Computed values

At the PET-OMAD-S (machine-learned potential) level, tetragonal beryllium scandium aluminum selenide (BeScAlSe4) (I-4, tetragonal) shows a lowest zone-center optical phonon frequency (negative if imaginary) of 70.49 cm-1.

According to GGA-PBEsol, KCuCl2 (R-3m) (-1% biaxial strain in the (0001) plane) has a lowest zone-center optical phonon frequency (negative if imaginary) of 86.59 cm-1, an average electronic part of the relative permittivity of 2.337, a directionally averaged long-wavelength refractive index of 1.529 and a Δn (ne − no) of 0.147.

At the HSE level, tetragonal BaCdIn3 intermetallic (I-4m2, tetragonal) shows a lowest zone-center optical phonon frequency (negative if imaginary) of 36.77 cm-1.

At the r²SCAN level, monoclinic Hf2Pt2ZnHg intermetallic (C2/m, monoclinic) (+1.6% biaxial strain parallel to (001), zero out-of-plane strain) shows a lowest zone-center optical phonon frequency (negative if imaginary) of 48.71 cm-1.

According to rev-vdW-DF2, tetragonal Li2PbGeSe4 (I-42m, tetragonal) has a lowest zone-center optical phonon frequency (negative if imaginary) of 15.87 cm-1.

According to HSE, AuCd-type MoPt ([001] axis strained uniaxially by -0.5%) has a lowest zone-center optical phonon frequency (negative if imaginary) of 101.0 cm-1.

At the HSE level, AlB2-type titanium diboride shows a lowest zone-center optical phonon frequency (negative if imaginary) of 536.4 cm-1.

According to GGA-PBEsol, FeCo3Cu2 (P2/m) has a lowest zone-center optical phonon frequency (negative if imaginary) of 93.02 cm-1.